Task: estimate the r2SCAN+rVV10 result for tetragonal Ra₃TiS₅ (radium titanium sulfide) (space group I4/mcm, tetragonal).
Answer: constant-volume specific heat (Cv, 298 K) 0.235 J g⁻¹ K⁻¹